BaMgPtZn2 (Imm2, no. 44) by DFT (r2SCAN) -> real part of the dielectric constant at a wavelength of 633 nm -12, imaginary part of the dielectric function at 633 nm 11